AlSc₂Y₂N₅ [Immm]; DFT-r2SCAN; cell volume V: 246.0 Å³; number of formula units Z: 2